Computed values

* NbKO3 in Amm2, no. 38: DFT (r2SCAN) conventional cell volume 130.2 Å³, number of atoms in the cell 10
* BiLa8P6S in Fm-3m, no. 225: DFT (PBEsol) conventional cell volume (Z = 4) 1754 Å³
* Ca4NPTe in Cmcm, no. 63: DFT-LDA conventional cell volume (Z = 4) 642.7 Å³
* CaHf2Pd9 in P4/mmm: DFT (r2SCAN) conventional cell volume 194.5 Å³, number of formula units Z 1
* alpha-Dy2S3: r2SCAN+rVV10 conventional cell volume 423.6 Å³, number of formula units Z 4
* cubic Rb2Se: r2SCAN+rVV10 conventional cell volume (Z = 4) 508.1 Å³
* Ir3Ru in Pmmm, no. 47: DFT (r2SCAN) conventional cell volume (4 atoms) 56.09 Å³
* SnIrTi2 in I4/mmm, no. 139: DFT (PBEsol) conventional cell volume 274.7 Å³, number of atoms in the cell 16
* Co3SrO6 in C2/m, no. 12: DFT (r2SCAN) conventional cell volume (Z = 2) 236.2 Å³
* SrCuSnO4 in I4mm: PBE+D3(BJ) conventional cell volume 183.3 Å³, number of atoms in the cell 14, volume per atom 13.10 Å³
* CuPt5Zn2 in I4/mmm, no. 139: DFT (r2SCAN) conventional cell volume (Z = 2) 229.9 Å³, volume per atom 14.37 Å³
* Ga3Ni5Ba in Cmcm, no. 63: DFT (r2SCAN) conventional cell volume 565.9 Å³, number of formula units Z 4, volume per atom 15.72 Å³